{"formula": "Mn2AlGe", "sg": "I4mm", "case": "uniaxial strain ε = -1% along [110]", "xc": "HSEsol", "remark": "doubtful: the average over energy may be far from the value at the Fermi level itself, and can even change the other way", "density of states within about 0.2 eV of the Fermi level [states/eV per atom]": 0.247}
{"formula": "Sr2CuO2I", "sg": "R-3m", "xc": "optB88-vdW", "calculated band gap [eV]": 2.50}
{"formula": "RbNaZn3O4", "sg": "Cm", "xc": "AFQMC on cohesion (against r²SCAN)", "correction by AFQMC to the cohesive energy [eV per atom]": -0.02}
{"formula": "Nb2V3Al", "sg": "R-3m", "xc": "HISS", "density of states within about 0.4 eV of the Fermi level [states/eV per atom]": 0.766}
{"formula": "TaAl10", "sg": "Fd-3m", "xc": "r2SCAN", "bulk modulus [GPa]": 95}
{"formula": "3R-molybdenum sulfide selenide", "sg": "R3m", "xc": "r²SCAN+rVV10", "mean Bader basin volume (Mo) [Å³]": 13.1, "mean Bader basin volume (Se) [Å³]": 23.1, "mean Bader basin volume (S) [Å³]": 21.6}
{"formula": "SrRu4Bi12", "sg": "Im-3", "case": "99Ru Mössbauer spectrum", "xc": "r²SCAN+rVV10", "isomer shift against Ru metal (Ru) [mm/s]": -0.61, "quadrupole coupling (Ru) [mm/s]": 0.31, "field gradient Vzz (Ru) [×10²¹ V/m²]": 3.95, "field gradient's asymmetry (Ru)": 0.00}
{"formula": "HgBeTe2", "sg": "Cm", "xc": "r²SCAN and r²SCAN+rVV10", "remark": "signs depend on the cell's orientation", "Pockels coefficient (r42) [pm/V]": 8.82, "Pockels coefficient (r11) [pm/V]": -7.10, "Pockels coefficient (r31) [pm/V]": 4.28, "Pockels coefficient (r62) [pm/V]": 3.93, "Pockels coefficient (r23) [pm/V]": 3.66, "Pockels coefficient (r21) [pm/V]": 3.39}
{"formula": "Sc2ZnGeO6", "sg": "R3", "case": "under +3.6% shear between [11-20] and [1-100]", "xc": "r2SCAN", "remark": "without LO-TO splitting", "highest zone-center phonon frequency [cm⁻¹]": 672}
{"formula": "Sr2Cu2Al", "sg": "Immm", "case": "on the lattice of Sr2Zn2Al", "xc": "PBEsol", "mean distance to the nearest neighbour [Å]": 2.846, "mean distance from the Cu site to its 10 nearest neighbours [Å]": 3.086}
{"formula": "Ba2Cu2HfSe5", "sg": "C2/m", "xc": "HSE06", "calculated band gap [eV]": 0.87}
{"formula": "Y6MgRu5", "sg": "Immm", "xc": "r2SCAN", "field gradient Vzz (Mg) [×10²¹ V/m²]": 0.53, "field gradient's asymmetry (Mg)": 0.22, "quadrupole coupling size (Mg) [MHz]": 2.57, "highest NQR line (Mg) [MHz]": 0.763}